First-principles data

An ultrathin sheet of Sn3Ti2S6Se4 in #12 (2 layers thick) was studied in HSE03, where its density of states within about 0.2 eV of the Fermi energy equals 0.154 states/eV per atom. Within r2SCAN+rVV10, BaZrSe3 in C2221 is found to have a solar absorptance of an opaque sample of 71 %, a luminous transmittance of a 10 nm thick film of 55 %, a width of the hyperbolic frequency range of 0.00 eV and an average interband ε₂ between 800 and 2500 nm of 5.1. Ni8Si2P in #71 was studied in r²SCAN, where its unscreened free-carrier plasma energy ħω_p equals 3.50 eV, its smallest principal value of unscreened ħω_p equals 2.95 eV, its lowest plasmon energy ħω_pl equals 20.33 eV, its plasmonic quality factor −ε1/ε2 at 633 nm equals 0.34, its solar absorptance of an opaque sample equals 39 % and its luminous transmittance of a 10 nm thick film equals 28 %. Within HSE, n-type conduction in ErKS2 in #166 is found to have a 300 K Seebeck coefficient when doped to 1e+18 carriers per cubic centimeter of -530 μV K⁻¹, a 300 K Seebeck coefficient when doped to 1e+19 carriers per cubic centimeter of -334 μV K⁻¹, a 300 K Seebeck coefficient when doped to 1e+20 carriers per cubic centimeter of -152 μV K⁻¹ and a 300 K Seebeck coefficient when doped to 1e+21 carriers per cubic centimeter of -41 μV K⁻¹. Within r2SCAN with HSE06 band edges, the H_i defect in Wadsley–Roth Nb9O25P in #82 (at the chemical potential limit most favorable to the defect) (remark: further charges may be stable; By its imaginary polar vibration the perfect crystal would distort at 0 K, and these numbers are for the undistorted form) is found to have a defect formation energy at the valence band maximum (q = +1) of -2.58 eV and a defect formation energy at the valence band maximum (q = -1) of 5.25 eV. SnAu2Rb2S4 in #2 was studied in r2SCAN+rVV10, where its principal EFG component Vzz at the Sn site equals -4.39 ×10²¹ V/m² and its asymmetry parameter of the electric field gradient at Sn equals 0.73. Within r2SCAN+rVV10, amorphous Si65H35 at 2.146 g/cm³ (remark: a learned potential made the glass; this method failed its lab check; its conductivities tend to be low) is found to have a vibrational thermal conductivity at 600 K in the Allen–Feldman model of 0.609 W/m·K. Within r²SCAN, ZrSc2LaO in #123 is found to have a per-atom electron population of the occupied La(5d) states of 2.6, a mean energy of the filled lanthanum 5d states measured from the Fermi level of -1.28 eV, a per-atom electron population of the occupied La(4f) states of 0.2, a mean energy of the filled lanthanum 4f states measured from the Fermi level of -0.71 eV, a per-atom electron population of the occupied Sc(3d) states of 1.7 and a mean energy of the filled scandium 3d states measured from the Fermi level of -1.33 eV.